crystal & space group & functional & result \\
\hline
Mg$_4$IrAu$_3$ & #123 & r²SCAN & resistivity–mean free path product along the worst axis 13.6 ×10⁻¹⁶ Ω m² \\
Mn$_2$Fe$_2$IrPtAl$_2$ & #115 & r²SCAN & resistivity–mean free path product along the worst axis 36.5 ×10⁻¹⁶ Ω m²; degree of spin polarization of the current 13 % \\
NbV5W6 & Immm & r²SCAN & resistivity–mean free path product along the worst axis 7.69 ×10⁻¹⁶ Ω m² \\
Ba$_3$LaS$_4$ & #65 & r2SCAN+rVV10 & resistivity–mean free path product along the worst axis 38.1 ×10⁻¹⁶ Ω m² \\
NaSnS$_2$ & #166 & r²SCAN & resistivity–mean free path product along the worst axis 40.2 ×10⁻¹⁶ Ω m² \\
Sc2Ag3In3 & Pmmm & r²SCAN & resistivity–mean free path product along the worst axis 14.1 ×10⁻¹⁶ Ω m² \\
Sc2Rh5GeSi2 & P4/mbm & r²SCAN & resistivity–mean free path product along the worst axis 42.9 ×10⁻¹⁶ Ω m² \\
Pd$_3$BiSb$_2$ & #63 & r²SCAN & resistivity–mean free path product along the worst axis 13.8 ×10⁻¹⁶ Ω m² \\
TiPd3Al & Cmcm & r²SCAN & resistivity–mean free path product along the worst axis 42.0 ×10⁻¹⁶ Ω m² \\
CuPdSe$_4$ & #13 & r²SCAN & resistivity–mean free path product along the worst axis 24.0 ×10⁻¹⁶ Ω m² \\
Sc$_5$Rh$_2$PdIn$_2$ & #127 & r²SCAN & resistivity–mean free path product along the worst axis 25.6 ×10⁻¹⁶ Ω m² \\
In$_3$ZrSe$_6$ & #11 & r2SCAN+rVV10 & resistivity–mean free path product along the worst axis 673 ×10⁻¹⁶ Ω m² \\
LaAg2Si2 & I4/mmm & r²SCAN & resistivity–mean free path product along the worst axis 21.5 ×10⁻¹⁶ Ω m² \\
PdPtSn$_2$ & #11 & r²SCAN & resistivity–mean free path product along the worst axis 14.6 ×10⁻¹⁶ Ω m² \\
Sc2RhSi & Amm2 & r²SCAN & resistivity–mean free path product along the worst axis 26.8 ×10⁻¹⁶ Ω m² \\
Sr$_3$InO & #12 & r2SCAN+rVV10 & resistivity–mean free path product along the worst axis 257 ×10⁻¹⁶ Ω m²; degree of spin polarization of the current -6 % \\
LaIn$_2$Bi & #123 & r2SCAN+rVV10 & resistivity–mean free path product along the worst axis 13.4 ×10⁻¹⁶ Ω m² \\
Sc$_3$RuPd$_2$Ga$_3$ & #189 & r²SCAN & resistivity–mean free path product along the worst axis 25.5 ×10⁻¹⁶ Ω m² \\
Nb$_4$CTe$_5$ & #12 & r²SCAN & resistivity–mean free path product along the worst axis 57.9 ×10⁻¹⁶ Ω m² \\
Cs3Cu8Se6 & C2/m & r²SCAN & resistivity–mean free path product along the worst axis 580 ×10⁻¹⁶ Ω m² \\
Ca3Rh2Ga3 & Pnma & r²SCAN & resistivity–mean free path product along the worst axis 59.9 ×10⁻¹⁶ Ω m² \\
Zr$_2$Rh$_5$AlB$_2$ & #127 & r²SCAN & resistivity–mean free path product along the worst axis 51.6 ×10⁻¹⁶ Ω m² \\
Mg$_4$Ir$_3$Cu & #139 & r²SCAN & resistivity–mean free path product along the worst axis 14.0 ×10⁻¹⁶ Ω m² \\
Co$_4$InSn$_6$ & #121 & r²SCAN & resistivity–mean free path product along the worst axis 21.4 ×10⁻¹⁶ Ω m² \\